SrRhO6Br [P312] was studied in r2SCAN, where its unit cell volume equals 121.1 Å³ and its number of formula units Z equals 1.

Within SCAN+rVV10, Sb3AlN3P [P3m1] is found to have a unit cell volume (8 atoms) of 150.6 Å³.

Within PBE, RuRh [C2/m] is found to have a conventional cell volume of 111.2 Å³ and a number of atoms in the cell of 8.

Within PBEsol, orthorhombic Nb1 O8 Ta2 Ti1 [Cmmm] is found to have a unit cell volume (24 atoms) of 273.5 Å³.

cubic Ag1 Au1 La1 Tl1 [F-43m] was studied in PBE, where its unit cell volume equals 391.7 Å³ and its number of formula units Z equals 4.

Within r2SCAN, ThCoGe [P4/nmm] is found to have a unit cell volume of 120.1 Å³, a number of formula units Z of 2 and a volume per atom of 20.01 Å³.

Within r²SCAN+rVV10, monoclinic Cs1 S8 Tb5 [C2/m] is found to have a conventional cell volume (28 atoms) of 760.8 Å³.

trigonal As2 Ga1 In1 N4 [P3m1] was studied in PBE, where its conventional cell volume equals 114.0 Å³ and its number of formula units Z equals 1.

tetragonal Mg1 Pd3 Sc2 [P4/mmm] was studied in PBEsol, where its conventional cell volume (6 atoms) equals 101.1 Å³.

Within SevenNet-l3i5 (machine-learned potential), tetragonal Ge1 O4 Sn1 [I41/a] is found to have a volume of the unit cell of 259.8 Å³ and a number of atoms in the cell of 24.

monoclinic K2 O7 W2 [P21/c] was studied in PBEsol, where its volume of the conventional unit cell (22 atoms) equals 320.5 Å³ and its volume per atom equals 14.57 Å³.

Within SevenNet-0 (machine-learned potential), tetragonal Ag1 Ir1 Ni6 [P4/mmm] is found to have a cell volume of 97.05 Å³ and a number of formula units Z of 1.